Crystal  Space group  Case  Method  Result
tetragonal Cu<sub>2</sub>Bi<sub>2</sub>O<sub>2</sub>SSe  P4mm, No. 99  ε = +2.4% along [001], all other strain components zero  r2SCAN+D3(BJ)  mean NN distance 2.356 Å; minimum first-shell distance around S 2.353 Å; maximum first-shell S–neighbour separation r<sub>max</sub> 2.353 Å
Zr2Ti3Ge4  P21/c  (010) surface, 6.9 Å film  DFT-r2SCAN  mean NN distance 2.612 Å; film thickness (nucleus to nucleus) 5.564 Å; minimum nearest-neighbour distance 2.560 Å
tetragonal LuOI  P4/nmm, No. 129  in the LaOI lattice  r2SCAN+D3(BJ)  mean NN distance 2.673 Å; average Lu-site bond length (4 nearest neighbors) 2.268 Å
hexagonal ZrAgAl (11-20)  P6<sub>3</sub>/mmc, No. 194  4.5-Å-thick slab  DFT-r2SCAN  mean NN distance 2.895 Å; film thickness (nucleus to nucleus) 2.790 Å; minimum nearest-neighbour distance 2.887 Å